[DFT (r2SCAN)] tetragonal Rb2OsO4 in I4/mmm: density = 6.51 g/cm³, cohesive energy = 4.45 eV/atom, states at Fermi level = 0.36 per eV per atom
[DFT (r2SCAN)] rhombohedral NiMnF6 in R-3: density = 4.14 g/cm³, energy above competing phases = -83 meV/atom, cohesive energy = 4.17 eV/atom
[r²SCAN+rVV10] tetragonal TiI2F2 in I4/mmm: density = 4.44 g/cm³, energy above competing phases = 28 meV/atom, cohesive energy = 4.16 eV/atom
[DFT (r2SCAN)] orthorhombic RbGa3Ge3Te2 in Amm2: density = 5.04 g/cm³, energy above competing phases = 97 meV/atom, cohesive energy = 3.12 eV/atom, states at Fermi level = 0.33 per eV per atom
[DFT (r2SCAN)] CsAlF4 in P-62m: density = 4.07 g/cm³, energy above competing phases = -15 meV/atom, cohesive energy = 4.95 eV/atom
[r²SCAN+D4] orthorhombic AsCl3 in P212121: density = 2.65 g/cm³, energy above competing phases = -167 meV/atom
[DFT (r2SCAN)] kesterite Cu2ZnGeS4 in I-4: density = 4.41 g/cm³, cohesive energy = 3.69 eV/atom [measured: Cu2ZnGeS4 (tetragonal): density 4.3561 g/cm³ (from lattice parameters, X-ray)]
[r²SCAN+rVV10] Li2Pt3S4 in Immm: density = 7.73 g/cm³, energy above competing phases = 168 meV/atom, cohesive energy = 4.45 eV/atom
[DFT (r2SCAN)] hexagonal LuTa2B6 in P6/mmm: density = 11.62 g/cm³, cohesive energy = 7.18 eV/atom, states at Fermi level = 0.20 per eV per atom
[DFT-PBEsol] tetragonal LuTiH4 in P4/mmm: density = 7.415 g/cm³, mean distance to the nearest neighbour = 1.966 Å, mean distance from Lu to its 8 nearest neighbours = 2.112 Å, mean distance from Ti to its 8 nearest neighbours = 1.937 Å
[DFT-PBEsol] YCd in Pm-3m: density = 6.651 g/cm³, mean distance to the nearest neighbour = 3.196 Å, lattice constant a = 3.691 Å, mean distance from the Cd site to its 8 nearest neighbours = 3.196 Å [measured: a = 3.719 Å (CsCl type, 298 K)]
[DFT (r2SCAN)] orthorhombic Y6CoTe2 in Amm2: density = 5.81 g/cm³, cohesive energy = 4.49 eV/atom, states at Fermi level = 0.79 per eV per atom